1. Pd$_{3}$TeS$_{3}$Se$_{2}$ (Cm): MACE-MPA-0 (machine-learned potential) volume of the conventional unit cell 366.9 Å³, number of atoms in the cell 18
2. Mg3ZnC4N8 (C2): r2SCAN volume of the conventional unit cell 433.8 Å³, number of atoms in the cell 32, volume per atom 13.56 Å³
3. Zr$_{7}$V (P$\bar{6}$m2): PBEsol volume of the conventional unit cell 171.7 Å³, number of formula units Z 1
4. BaCuZn$_{3}$ (Pm$\bar{3}$m): MACE-MPA-0 (machine-learned potential) volume of the conventional unit cell 115.2 Å³, number of formula units Z 1
5. NbSn$_{3}$S$_{2}$Se$_{6}$ (P3m1): LDA (remark: doubtful: it relaxed to a cell whose proportions differ from the given one's by over 8%) volume of the conventional unit cell (12 atoms) 263.6 Å³, volume per atom 21.97 Å³
6. Nb$_{3}$Mo$_{3}$AgAl (R3): r2SCAN+SOC volume of the conventional unit cell (hexagonal axes) 396.2 Å³, number of formula units Z 3, volume per atom 16.51 Å³
7. SrRh$_{2}$Sb$_{2}$ (I4/mmm): r2SCAN volume of the conventional unit cell (Z = 2) 228.5 Å³
8. AgAl$_{4}$ (C2/m): optPBE-vdW volume of the conventional unit cell 170.3 Å³, number of formula units Z 2, volume per atom 17.03 Å³
9. LaRuIrAsP (C222): MS-PBEl volume of the conventional unit cell (Z = 4) 370.1 Å³, volume per atom 18.51 Å³
10. BiSb3P4Te4 (P1): LDA volume of the conventional unit cell 340.5 Å³, number of formula units Z 1
11. Ti$_{4}$Ni$_{4}$In$_{2}$SbAs (I$\bar{4}$): HSE06 volume of the conventional unit cell 393.1 Å³, number of formula units Z 2, volume per atom 16.38 Å³
12. KBi$_{2}$CuS$_{4}$ (Cmc2$_{1}$): r2SCAN volume of the conventional unit cell 796.8 Å³, number of formula units Z 4, volume per atom 24.90 Å³
13. layered perovskite Sr2MoO4 (I4/mmm): PBEsol volume of the conventional unit cell (14 atoms) 193.3 Å³
14. Ag2CdGeTe2Se2 (C2): HSE06 volume of the conventional unit cell 470.4 Å³, number of atoms in the cell 16
15. KNaAuAsO$_{4}$ (I$\bar{4}$): LDA volume of the conventional unit cell (Z = 2) 228.8 Å³
16. SrMg5Se6 (C2/m): HSE06 volume of the conventional unit cell (24 atoms) 529.3 Å³, volume per atom 22.05 Å³
17. Ba$_{15}$MnP$_{48}$ (P1): r2SCAN+rVV10 volume of the conventional unit cell 1585 Å³, number of formula units Z 1
18. TiTaWSi$_{6}$ (P2): r2SCAN volume of the conventional unit cell (9 atoms) 125.1 Å³, volume per atom 13.90 Å³
19. Y$_{5}$BSe$_{4}$ (I4/m): r2SCAN volume of the conventional unit cell (20 atoms) 465.2 Å³
20. TaVCN (P6$_{3}$mc): PBEsol volume of the conventional unit cell (8 atoms) 79.22 Å³
21. WNbS$_{2}$Te$_{2}$ (P$\bar{6}$m2): PBE+D3(BJ) volume of the conventional unit cell 124.1 Å³, number of formula units Z 1
22. Nb9VO25 (P-1): r2SCAN+rVV10 volume of the conventional unit cell (70 atoms) 819.7 Å³
23. Ca$_{3}$HfP$_{2}$Se$_{2}$ (R$\bar{3}$m): r2SCAN+rVV10 volume of the conventional unit cell (hexagonal axes, 48 atoms) 1104 Å³
24. MnCo3 (R-3m): PBEsol (remark: doubtful) volume of the conventional unit cell (hexagonal axes) 372.0 Å³, number of atoms in the cell 36